First-principles data

Mn₃Co₄Si (space group I4/mmm) by r2SCAN, harmonic, at constant volume → lattice specific heat at 298 K in the harmonic approximation (r2SCAN) 176.8 J/(mol K)
Ti₂Sn₃O₁₀ (space group Cmm2) by r2SCAN, harmonic, at constant volume → lattice specific heat at 298 K in the harmonic approximation (r2SCAN) 278 J/(mol K)